Computed values

| formula | symmetry | theory | computed bandgap [eV] |
|---|---|---|---|
| C$_2$H$_3$InO$_5$ | No. 122 | DFT-HSE06 | 6.3 |